Calculations on orthorhombic Hf₃Fe₂Si₃ in Cmcm, #63 with r2SCAN yield a unit cell volume of 495.4 Å³, a number of formula units Z of 4 and a volume per atom of 15.48 Å³.

Calculations on orthorhombic C₇H₈N₄ in P2₁2₁2, #18 with r2SCAN+rVV10 yield a unit cell volume (38 atoms) of 337.8 Å³.

With r2SCAN+D3(BJ), we obtain for monoclinic C₂H₇NS in Cc, #9 a unit cell volume (Z = 4) of 410.5 Å³.

With PBEsol, we obtain for cubic LiScAl₆ in Fm3̄m, #225 a unit cell volume (32 atoms) of 528.2 Å³.

Calculations on Rb2B9C2N7 in Amm2 with r2SCAN yield a unit cell volume of 576.4 Å³ and a number of atoms in the cell of 40.

Calculations on orthorhombic LuRu₂RhB₂ in Cmmm, #65 with PBEsol yield a unit cell volume of 151.9 Å³ and a number of formula units Z of 2.

With PET-OMAD-S (machine-learned potential), we obtain for orthorhombic Zr₂VMo₂Ir in Cmcm, #63 a unit cell volume (24 atoms) of 404.1 Å³.

Calculations on tetragonal Zr₂TiIr₉ in P4/mmm, #123 with r2SCAN yield a unit cell volume of 180.8 Å³ and a number of formula units Z of 1.